KInC2O6 (space group No. 148) by DFT-PBEsol -> static dielectric constant κ 7.3